Calculated properties

- Y₆AgIn (I4/mmm, No. 139): r²SCAN (remark: metallic, and in good metals electrons carry most of the heat) K/μ 1.69, compressional wave velocity 4.12 km s⁻¹, transverse wave speed c_T 2.37 km s⁻¹, Debye sound velocity v_D 2.63 km s⁻¹, Debye temperature (Θ_D) 254 K, κ_L,min 0.52 W m-1 K-1